{"compound": "SrIn2S4 (strontium indium sulfide)", "space_group": "Fddd, No. 70", "system": "In_{Sr} center, 16f site at (0.12, 0.37, 0.12), most favorable growth conditions for the defect", "method": "r²SCAN+rVV10 with HSE06 band edges", "formation energy in the +1 charge state with the Fermi level at the valence band maximum [eV]": -0.13, "formation energy in the 0 charge state with the Fermi level at the valence band maximum [eV]": 1.34, "formation energy in the -1 charge state with the Fermi level at the valence band maximum [eV]": 3.14}
{"compound": "tetragonal DyPS4", "space_group": "#142", "system": "dysprosium-site nickel, lattice site 8a (0 0.25 0.38), growth environment most favourable for its incorporation", "method": "r²SCAN with HSE06 band edges", "formation energy in the -3 charge state with the Fermi level at the valence band maximum [eV]": 8.17}
{"compound": "SrAl4O7", "space_group": "C2/c", "system": "Li on Sr's site, in the growth that favours it most", "method": "r²SCAN with HSE06 band edges", "remark": "further charges may be stable", "formation energy in the 0 charge state with the Fermi level at the valence band maximum [eV]": 2.64, "formation energy in the -1 charge state with the Fermi level at the valence band maximum [eV]": 4.31}
{"compound": "Sr2YAg5S6", "space_group": "C2/m, No. 12", "system": "F_{S} center, 4i site, fractional coordinates 0.4, 0, 0.27, growth regime where this defect forms most readily", "method": "r²SCAN with HSE06 band edges", "formation energy in the +1 charge state with the Fermi level at the valence band maximum [eV]": 0.27, "formation energy in the 0 charge state with the Fermi level at the valence band maximum [eV]": 1.84, "formation energy in the -1 charge state with the Fermi level at the valence band maximum [eV]": 2.95}